hexagonal ordered Cd₀.₅Zn₀.₅Te in #186 was studied in PET-OMat-S (machine-learned potential), where its volume of the unit cell (8 atoms) equals 263.1 Å³ and its volume per atom equals 32.89 Å³. Within r²SCAN, orthorhombic CaSn₂O₅ in #63 is found to have a volume of the unit cell (Z = 4) of 456.0 Å³ and a volume per atom of 14.25 Å³. Within BEEF-vdW, Co2Si in P-62m is found to have a volume of the unit cell of 102.0 Å³ and a number of atoms in the cell of 9. Within GGA-PBEsol, monoclinic GaAlB₂As₄ in #8 is found to have a volume of the unit cell (16 atoms) of 283.8 Å³. Within r²SCAN+rVV10, monoclinic Cu(BF₄)F₂ in #14 is found to have a volume of the unit cell (32 atoms) of 355.8 Å³ and a volume per atom of 11.12 Å³. rhombohedral Ti₂Te₃ in #166 was studied in rev-vdW-DF2, where its volume of the unit cell (hexagonal axes, Z = 3) equals 379.2 Å³. Tb3InC in Pm-3m was studied in r²SCAN, where its volume of the unit cell equals 120.4 Å³, its number of atoms in the cell equals 5 and its volume per atom equals 24.08 Å³. Within DFT-LDA, beta-indium monoselenide is found to have a volume of the unit cell of 227.4 Å³, a number of atoms in the cell of 8 and a volume per atom of 28.43 Å³.